Calculations on Sn₅Ca (Immm) with DFT-r2SCAN yield a Ca-3d N(E_F) per eV per Ca atom of 0.28, a Sn-5s N(E_F) per eV per Sn atom of 0.070 and a Sn-5p N(E_F) per eV per Sn atom of 0.35.
Calculations on ordered GaSe₀.₅S₀.₅ (R3m) (under uniaxial strain of +1% in the [11̄00] direction, other dimensions fixed) with DD-RSH-CAM+SOC yield a computed smallest direct gap of 2.292 eV.
Calculations on ZnNa₂SiO₄ (Pc) with r2SCAN+rVV10 yield a maximum thickness-extensional electromechanical coupling k_t² of 10.3 %, a maximum longitudinal piezoelectric coefficient d_33 of 13.6 pC/N, a largest e_33 over all crystal orientations of 0.91 C/m², a maximum effective transverse piezoelectric coefficient e31,f of 1.07 C/m², a maximum longitudinal piezoelectric voltage coefficient of 185.1 mV m/N and a largest ratio of the squared effective piezoelectric coefficient e31,f to the absolute permittivity of 18.6 GPa.
With r2SCAN+U, we obtain for VKHSe₂O₇ (P2₁/m) a mean local plus induced spin moment per V atom of 1 Bohr magnetons.
With MACE-MPA-0 (machine-learned potential), we obtain for BiOsSr₂O₆ (R3̄) a formation energy of -2.00 eV atom⁻¹.
With DFT-r2SCAN, we obtain for CuRh3Al4 (Pmmm) an EPC constant λ of 0.355 and a 300 K electron mean free path of 15.32 nm.
With DFT-r2SCAN, we obtain for the (120) Pt₂MoSi₃ surface (Pmc2₁) (outermost layer Si, subsurface Mo) an azimuthally averaged tensile surface stress of 0.6 N/m.
Calculations on ScRbS₂O₈ (P3̄m1) with r2SCAN+D3(BJ)-ATM yield a formation energy of -2.25 eV atom⁻¹.
With DFT-r2SCAN, we obtain for Ti₂Si₃C₅ (Imm2) (remark: without LO-TO splitting) a maximum zone-center phonon frequency (no LO-TO splitting) of 826 cm^-1.
Calculations on TaFeCa₂O₆ (P2₁/m) with r2SCAN+U yield a net magnetic moment μ of 0.00 μB/atom.
With r2SCAN+U, we obtain for ordered W₀.₅Mo₀.₅O₃ (R3) a mean atomic volume of 13.4 Å^3/atom.
With DFT-r2SCAN, we obtain for Ti₂CN (R3̄m) a root-mean-square displacement of titanium along the c axis at 298 K of 0.053 Å, an rms displacement of Ti perpendicular to c at 298 K of 0.055 Å, a root-mean-square displacement of carbon along the c axis at 298 K of 0.056 Å, an rms displacement of C perpendicular to c at 298 K of 0.057 Å, a root-mean-square displacement of nitrogen along the c axis at 298 K of 0.057 Å and an rms displacement of N perpendicular to c at 298 K of 0.058 Å.
Calculations on TiTe (I41md) with DFT-r2SCAN yield a wavelength at the reflectance minimum of 620 nm and a reflectance at the dip minimum of 39 %.
Calculations on the (100) surface of HgP2 (P43212) (7.9 Å film) with DFT-PBEsol yield a nearest-neighbor distance averaged over all atoms of 2.270 Å, a separation of the film's two opposite outermost atomic planes of 8.084 Å and a minimum interatomic distance of 2.141 Å.
With DFT-r2SCAN, we obtain for MnMgB₄ (Pbam) a d_NN(B–B) of 1.70 Å, a d_NN(Mn–B) of 2.15 Å and a d_NN(Mg–B) of 2.48 Å.
Calculations on PuYK₂O₄ (P2/m) with r2SCAN shifted to the HSE06 gap yield a long-wavelength index of refraction of 1.91, a high-frequency dielectric constant ε_∞ of 3.63, an index of refraction at 589 nm of 1.98, an optical anisotropy Δn in the long-wavelength limit of 0.158, a Δn at 589 nm of 0.216 and an E_onset (direct absorption, α = 1/μm) of 2.69 eV.
Calculations on the La-Y pair (La_{Zr}–Y_{Zr}) in ordered Hf₀.₅Zr₀.₅O₂ (Pc) (long-range-ordered alloy) with DFT-HSE06 yield a (0/2-) charge transition level above the VBM of 1.07 eV and a (0/2-) charge transition level below the CBM of 4.52 eV.
With r2SCAN+rVV10, we obtain for YCa₄Te₅ (I4/mmm) a Ca-3d N(E_F) per eV per Ca atom of 0.14, an Y-4d N(E_F) per eV per Y atom of 1.02, a Te-5s N(E_F) per eV per Te atom of 0.001 and a Te-5p N(E_F) per eV per Te atom of 0.027.
Calculations on Ga2AlN3 (Imm2) with DFT-r2SCAN yield an electron Fröhlich coupling constant of 0.524, an electron-polaron binding energy E_b of 51 meV, an electron effective mass including polaronic renormalisation of 0.26 m0, a hole Fröhlich coupling constant of 1.37 and a polaronic binding energy of a hole of 135 meV.
Calculations on SrLa4As5 (Immm) with r2SCAN+rVV10 yield a d_NN(La–As) of 3.02 Å and a d_NN(Sr–As) of 3.09 Å.
Calculations on CuPt₂Ni (R3̄m) with DFT-r2SCAN yield a CIE L* of 85, a CIELAB a* of 1, a colour coordinate b* of 2 and a chroma (C*_ab) of 2.
With DFT-r2SCAN, we obtain for MgSrSF₂ (P4mm) a compression modulus of 65 GPa.
Calculations on Ga₄Cu₂PdBa (R3̄m) with DFT-r2SCAN yield a plasma frequency ω_p of 5.07 eV, a v_F,rms of 7.21 ×10⁵ m/s, an electrical resistivity times electron MFP of 14.7 ×10⁻¹⁶ Ω m², a minimum plasma energy ħω_p of 2.14 eV, a largest principal plasma frequency of 6.02 eV and a ρλ along the most favorable axis of 10.7 ×10⁻¹⁶ Ω m².
Calculations on kesterite Cu2ZnSnSe4 (I-4) (-1% uniaxial strain along [100]) with DFT-HSE06 yield a computed smallest direct gap of 0.797 eV. In experiments on unstrained Cu2ZnSnSe4 (kesterite, I-4), the band gap is 1.0 eV (approximate value).